DFT results

PBEsol gives S3 Te1 Zr5 (Cm) a cell volume V (18 atoms) of 375.2 Å³ and a volume per atom of 20.84 Å³.

r2SCAN predicts that Ba2PtCu2 (Immm) has a volume of the unit cell of 243.8 Å³, a number of atoms in the cell of 10 and a volume per atom of 24.38 Å³.

r2SCAN predicts that Cd1 Mg1 Se2 Te4 Zn4 (C222) has a cell volume (Z = 2) of 679.8 Å³.

r2SCAN predicts that Ba2CuGa7 (P4mm) has a conventional cell volume of 217.8 Å³ and a number of formula units Z of 1.

r2SCAN gives As1 O1 Pa1 (P4/nmm) a cell volume (Z = 2) of 103.5 Å³ and a volume per atom of 17.25 Å³.

r2SCAN gives Lu2Fe2Ge2C (C2/m) a volume of the conventional unit cell (Z = 2) of 220.2 Å³.

r2SCAN+rVV10 predicts that Al1 Ga1 K2 Si2 (P$\bar{4}$m2) has a unit cell volume (6 atoms) of 146.2 Å³ and a volume per atom of 24.37 Å³.

r2SCAN gives CeCo4B4-type erbium rhodium boride a conventional cell volume of 207.2 Å³, a number of formula units Z of 2 and a volume per atom of 11.51 Å³.